Calculated properties

At the r2SCAN+U level, Fe4As5O13 in #2 shows an elastic constant C11 of 70.7 GPa, an elastic constant C12 of 35.5 GPa, an elastic constant C13 of 25.7 GPa, an elastic constant C22 of 102 GPa, an elastic constant C23 of 29.2 GPa and an elastic constant C33 of 119 GPa.
According to r²SCAN, Cu6PtPd2 in #12 has an elastic constant C46 of 7.1 GPa.